Cr2GeNiO6 (space group R3), at a temperature of 300 K by r2SCAN+U -> frequency below which heat is carried in 100 nm grains (50%) 128 cm-1, frequency below which heat is carried in 100 nm grains (90%) 264 cm-1
Ca2O8V3 (space group C2/m), at a temperature of 300 K by r2SCAN+U -> frequency below which heat is carried in 100 nm grains (50%) 89 cm-1, frequency below which heat is carried in 100 nm grains (90%) 243 cm-1
Cr3GaMn2S8 (space group R-3m), at a temperature of 300 K by DFT-r2SCAN -> frequency below which heat is carried in 100 nm grains (50%) 72 cm-1, frequency below which heat is carried in 100 nm grains (90%) 200 cm-1
Ca2MgMoO6 (space group P2_1/c), at a temperature of 300 K by DFT-r2SCAN -> frequency below which heat is carried in 100 nm grains (50%) 90 cm-1, frequency below which heat is carried in 100 nm grains (90%) 281 cm-1
B2Ba2MnO6 (space group R-3m), at a temperature of 300 K by r2SCAN+U -> frequency below which heat is carried in 100 nm grains (50%) 94 cm-1, frequency below which heat is carried in 100 nm grains (90%) 254 cm-1
Co2Ge (space group Pnma), at a temperature of 600 K by DFT-r2SCAN -> frequency below which heat is carried in 100 nm grains (50%) 96 cm-1, frequency below which heat is carried in 100 nm grains (90%) 221 cm-1
Ca3CuO6Rh (space group C2/c), at a temperature of 300 K by DFT-r2SCAN -> frequency below which heat is carried in 100 nm grains (50%) 83 cm-1, frequency below which heat is carried in 100 nm grains (90%) 240 cm-1
Li2NiO8W2 (space group P-1), at a temperature of 600 K by r2SCAN+U -> frequency below which heat is carried in 100 nm grains (50%) 76 cm-1, frequency below which heat is carried in 100 nm grains (90%) 375 cm-1
palladseite (Pd17Se15), at a temperature of 600 K by DFT-r2SCAN -> frequency below which heat is carried in 100 nm grains (50%) 29 cm-1, frequency below which heat is carried in 100 nm grains (90%) 111 cm-1
Fe2O5Zr (space group Cmcm), at a temperature of 300 K by r2SCAN+U -> frequency below which heat is carried in 100 nm grains (50%) 93 cm-1, frequency below which heat is carried in 100 nm grains (90%) 309 cm-1
BiO6PdSb (space group P-31c), at a temperature of 600 K by DFT-r2SCAN -> frequency below which heat is carried in 100 nm grains (50%) 75 cm-1, frequency below which heat is carried in 100 nm grains (90%) 268 cm-1
Cr2F6Sr (space group C2/m), at a temperature of 300 K by r2SCAN+U -> frequency below which heat is carried in 100 nm grains (50%) 55 cm-1, frequency below which heat is carried in 100 nm grains (90%) 254 cm-1
CrGaS3 (space group C2/c), at a temperature of 600 K by DFT-r2SCAN -> frequency below which heat is carried in 100 nm grains (50%) 56 cm-1, frequency below which heat is carried in 100 nm grains (90%) 158 cm-1
Mg3P2 (space group P42/nmc), at 300 K by DFT-r2SCAN -> frequency below which heat is carried in 100 nm grains (50%) 70 cm-1, frequency below which heat is carried in 100 nm grains (90%) 203 cm-1
InAlF6 (space group R-3), at 600 K by DFT-r2SCAN -> frequency below which heat is carried in 100 nm grains (50%) 66 cm-1, frequency below which heat is carried in 100 nm grains (90%) 334 cm-1
CrO6SeY (space group P-31c), at a temperature of 600 K by r2SCAN+U -> frequency below which heat is carried in 100 nm grains (50%) 107 cm-1, frequency below which heat is carried in 100 nm grains (90%) 354 cm-1